Simulation summary

Sr2Au2Bi in Immm by mBEEF (remark: doubtful: it includes the strain energy of another functional's geometry) => relative energy E_rel (reference: Cmmm structure) 44.64 meV per atom